{"compound": "chalcopyrite AgGaTe2", "system": "bands: hse06, direction: fastest, kelvin: 300, field: 20, length: 50, screening: 0.025", "method": "ensemble Monte Carlo (on r2SCAN's valleys corrected by HSE06, with an input set by hand)", "remark": "with an input chosen by hand", "mean velocity of electrons over their first 50 nm at 20 kV/cm [10⁷ cm/s]": 1.87, "electron mobility along the field by Monte Carlo [cm²/(V s)]": 2500}